Compound  Space group  Theory  Remark  Result
BeK4As2  No. 166  r2SCAN+rVV10  -  unit cell volume (hexagonal axes, Z = 3) 706.6 Å³; volume per atom 33.65 Å³
GaAgTl2F6  No. 225  r2SCAN+rVV10  -  unit cell volume (40 atoms) 622.8 Å³
SnSi  P21  MACE-MPA-0 (machine-learned potential)  -  unit cell volume (12 atoms) 297.4 Å³
NaMg2RuH7  P63/mmc  r²SCAN  -  unit cell volume (Z = 2) 216.7 Å³
AgCu3Ba2  No. 164  r²SCAN  -  unit cell volume 159.5 Å³; number of atoms in the cell 6
ZnPtC3N3  No. 11  r²SCAN  -  unit cell volume 273.0 Å³; number of formula units Z 2
PbMg2Se2Te  P3m1  MACE-MPA-0 (machine-learned potential)  -  unit cell volume 154.1 Å³; number of formula units Z 1
Ti2SnSrO6  No. 99  MACE-MPA-0 (machine-learned potential)  doubtful: it relaxed to a cell whose proportions differ from the given one's by over 8%  unit cell volume 136.5 Å³; number of atoms in the cell 10
AlBaSiH  No. 156  revPBE+D3(BJ)  -  unit cell volume (4 atoms) 80.63 Å³
Al2Cr  No. 191  PET-OMat-S (machine-learned potential)  -  unit cell volume (Z = 1) 41.46 Å³
DySCl  P21/c  r2SCAN+rVV10  -  unit cell volume (Z = 4) 289.2 Å³
HfTi3AlN3  P-6m2  rVV10  -  unit cell volume 195.6 Å³; number of formula units Z 2; volume per atom 12.23 Å³
Au3AgO4  No. 1  SevenNet-0 (machine-learned potential)  -  unit cell volume (16 atoms) 266.6 Å³
TaDyO4  No. 13  r²SCAN  -  unit cell volume (Z = 2) 146.4 Å³
BiHgO2  No. 194  PBE+D3(BJ)  -  unit cell volume 156.8 Å³; number of formula units Z 2; volume per atom 19.60 Å³
MoNbO2Br4  No. 15  r2SCAN+U+rVV10  -  unit cell volume (32 atoms) 849.3 Å³; volume per atom 26.54 Å³